Computed values

crystal, space group, theory, result
GeSi3O8, Cmmm, GGA-PBEsol, unit cell volume 197.7 Å³; number of formula units Z 2; volume per atom 8.239 Å³
tetragonal LaOCl, -, r2SCAN meta-GGA, unit cell volume 117.9 Å³; number of formula units Z 2
tetragonal Ba2Ag4In3Ga intermetallic, P-4m2, GGA-PBEsol, unit cell volume (10 atoms) 252.2 Å³; volume per atom 25.22 Å³
LuGa(BO3)2, R-3, r2SCANh, unit cell volume (hexagonal axes) 294.0 Å³; number of atoms in the cell 30
tetragonal nickel aluminum antimonide Ni14AlSb, P4/mmm, r2SCAN meta-GGA, unit cell volume (16 atoms) 178.9 Å³
AgCuAl3, I4mm, GGA-PBEsol, unit cell volume (Z = 2) 150.2 Å³; volume per atom 15.02 Å³
cubic Ba3Cu4Al4 intermetallic, I-43m, r2SCAN meta-GGA, unit cell volume 514.8 Å³; number of atoms in the cell 22
orthorhombic Ca6Ni2In intermetallic, Immm, r2SCAN meta-GGA, unit cell volume 1028 Å³; number of formula units Z 4
PdFe6, C2/m, EAM (force field), unit cell volume (Z = 2) 168.2 Å³; volume per atom 12.01 Å³
monoclinic InRhCu10 intermetallic, Cm, r2SCAN meta-GGA, unit cell volume 300.9 Å³; number of formula units Z 2
tetragonal TiNbMoAl intermetallic, P4mm, HSE06 hybrid DFT, unit cell volume 65.08 Å³; number of atoms in the cell 4
rhombohedral calcium bismuth indium oxide Ca2BiInO6, R-3, r2SCANh, unit cell volume (hexagonal axes) 403.8 Å³; number of formula units Z 3; volume per atom 13.46 Å³
FeGa2O4, P21/m, r2SCAN+U, unit cell volume (Z = 2) 183.8 Å³; volume per atom 13.13 Å³
monoclinic Ag8SbP2, C2/m, PET-OMat-S (machine-learned potential), unit cell volume 422.2 Å³; number of formula units Z 2; volume per atom 19.19 Å³
orthorhombic lead zirconium titanium oxide Pb2ZrTiO6, Pmm2, GGA-PBE, unit cell volume 142.8 Å³; number of atoms in the cell 10
cubic copper oxide Cu2O, Pn-3m, SCAN+rVV10, unit cell volume 76.08 Å³; number of formula units Z 2